Calculated properties

Crystal; Symmetry; System; Functional; Remark; Result
Ca2MgN2; #12; under biaxial strain of -0.5% in the (001) plane; DFT-LDA; -; "energy relative to the unstrained cell 0.427 meV/atom; mean in-plane stress, positive in tension -0.823 GPa"
BaCu2O2; I41/amd; -3% biaxial strain in the (110) plane; r²SCAN; doubtful: two programs disagree under PBEsol; energy relative to the unstrained cell 10.46 meV/atom
ZrTiO4 (zirconium titanate); #13; under biaxial strain of -2% in the (010) plane; SevenNet-l3i5 (machine-learned potential); -; "energy relative to the unstrained cell 10.70 meV/atom; mean in-plane stress, positive in tension -7.841 GPa"
Sr2LuBiO6; #12; under biaxial strain of +1.6% in the (010) plane; PET-OMat-S (machine-learned potential); -; "energy relative to the unstrained cell 5.939 meV/atom; mean in-plane stress, positive in tension 3.851 GPa"